Simulation summary

Fe0.25Sn0.75Pt3 in Pm-3m, random alloy | r2SCAN meta-GGA | average magnitude of the local Fe spin moment (atomic spheres) 3.71 Bohr magnetons | average magnitude of the local Pt spin moment (atomic spheres) 0.08 Bohr magnetons
CaₓY₁₋ₓVO₃ (x = 0.875) in No. 62, random solid solution | r2SCAN+U | average magnitude of the local V spin moment (atomic spheres) 0.85 Bohr magnetons
NiₓZn₁₋ₓTiO₃ (x = 0.625) in No. 148, random solid solution | r2SCAN+U | average magnitude of the local Ni spin moment (atomic spheres) 1.69 Bohr magnetons
Ti₂.₅V₁.₅O₇ in No. 1, random solid solution | r2SCAN+U | average magnitude of the local Ti spin moment (atomic spheres) 0.12 Bohr magnetons | average magnitude of the local V spin moment (atomic spheres) 1.59 Bohr magnetons
ZnₓNi₁₋ₓCr₂O₄ (x = 0.5) in No. 227, random solid solution | r2SCAN+U | average magnitude of the local Ni spin moment (atomic spheres) 1.66 Bohr magnetons | average magnitude of the local Cr spin moment (atomic spheres) 2.43 Bohr magnetons
(VₓIn₁₋ₓ)₂O₃ (x = 0.25) in No. 167, random solid solution | r2SCAN+U | average magnitude of the local V spin moment (atomic spheres) 1.52 Bohr magnetons
CaVₓZr₁₋ₓO₃ (x = 0.875) in No. 62, random solid solution | r2SCAN+U | average magnitude of the local V spin moment (atomic spheres) 0.76 Bohr magnetons